Simulation summary

DFT-LDA predicts that Ge3 Ni1 Pt2 Zr3 (space group P3m1) (+1% biaxial strain parallel to (11-20), zero out-of-plane strain) has a calculated band gap of 0.81 eV.